Computed values

* YNbSn in P4/nmm: r2SCAN mean Bader charge (Y) 1.52 e, mean Bader charge (Nb) 0.30 e, mean Bader charge (Sn) -1.82 e
* NiPt3 in C2/m: r2SCAN formation energy -0.08 eV/atom
* Al17O21N3 in P1, N self-interstitial (N_{i}): r2SCAN with HSE06 band edges (remark: further charges may be stable) transition level above valence band (0/-1) 3.38 eV, transition level below conduction band (0/-1) 2.48 eV, transition level above valence band (-1/-3) 3.90 eV, transition level below conduction band (-1/-3) 1.97 eV
* KSnAs in P63mc, electrons: r2SCAN with spin–orbit coupling (remark: The undoped crystal's own electrons and holes change the coefficient by 10 μV/K or more up to 10¹⁸ per cm³ at 900 K, and the second set's often at heavier doping and lower temperature too. Those values hang on the gap, and on giving electrons and holes the same relaxation time. r2SCAN usually makes a gap too narrow. HSE06 gives these bands a gap of 0.87 eV) highest power factor over relaxation time (with a coefficient of at least 100 microvolt per K, 300 K) 15 ×10¹⁰ W/(m K² s)
* amorphous silicon boron oxynitride (B/(Si+B) = 0.07, N/(N+O) = 0.79): r2SCAN (remark: a learned potential made the glass) static dielectric constant 7.528
* junction between KTaO3 and Sr0.5Pb0.5SnO3, coherently strained to (001)-oriented KTaO3: a dielectric-dependent hybrid with spin–orbit coupling hole barrier from the first layer into the second -0.739 eV, calculated first layer's gap 3.775 eV, calculated second layer's gap 3.373 eV
* Ba2Sr2La2Cu6O13 in Fmm2: r2SCAN+U electrons per atom (filled shells, Cu 3d) 9.2, band centre from the valence band top (filled shells, Cu 3d) -3.65 eV, electrons per atom (filled shells, O 2p) 5.1, band centre from the valence band top (filled shells, O 2p) -2.29 eV
* In4PN2Sb in P-4m2: MACE-MPA-0 (machine-learned potential) (remark: without LO-TO splitting) highest zone-center phonon frequency 413 cm-1
* Ni2RuIr in I-4m2: r2SCAN bulk modulus 298 GPa
* CeThTiN4 in Cmcm: r2SCAN mean Bader basin volume (Ce) 16.8 Å³, mean Bader basin volume (Th) 18.2 Å³, mean Bader basin volume (Ti) 6.9 Å³, mean Bader basin volume (N) 13.2 Å³
* Zr5Te6 in P-3m1: r2SCAN+rVV10 vibrational free energy (50 K) 24 meV/atom, vibrational free energy (100 K) 19 meV/atom, vibrational free energy (200 K) -5 meV/atom, vibrational free energy (298 K) -40 meV/atom, vibrational free energy (600 K) -191 meV/atom, vibrational free energy (1000 K) -451 meV/atom
* Ta2CSeTe, two-dimensional crystal, two layers, parallel, Te over C: r2SCAN+rVV10 density of states within about 0.2 eV of the Fermi level 0.187 states/eV per atom
* Mn2Fe4Ga2C in P4/mmm: r2SCAN magnetisation 1.77 T, spin polarisation at Fermi level -27 %
* TiTaO4 in Pc: r2SCAN+U mean spins with what they induce (Ti) 1 μB
* GaCrF5 in Immm: r2SCAN+U energy above hull 60 meV/atom, density 4.00 g/cm³
* La4MgIr in F-43m: r2SCAN calculated band gap 0.00 eV